Compound; Symmetry; Functional; Electron drift velocity reduction from E_peak to 2E_peak [%]; Peak electron drift velocity [10⁷ cm/s]; Electric field to reach 90% of the maximum electron drift velocity [kV/cm]; Electron drift mobility in the field direction from Monte Carlo simulation [cm²/(V s)]; Threshold field Eth for peak electron velocity [kV/cm]; Average electron energy at 100 kV/cm [eV]
ordered Ge0.5Si0.5S2; P-4m2, #115; ensemble Monte Carlo (on r2SCAN's valleys corrected by HSE06); 21; 1.45; 110; 180; 160; 0.078